| formula | space group | theory | mean Bader atomic volume of potassium [Å^3] | mean Bader atomic volume of plutonium [Å^3] | mean Bader atomic volume of hafnium [Å^3] | mean Bader atomic volume of selenium [Å^3] |
|---|---|---|---|---|---|---|
| K3Pu2HfSe6 | C2/m | r2SCAN+rVV10 | 21.3 | 22.4 | 14.1 | 36.5 |